{"compound": "triclinic ordered BeAl0.5Ga0.5SiP3", "space_group": "P1", "method": "DFT-PBEsol", "calculated E_gap [eV]": 1.2}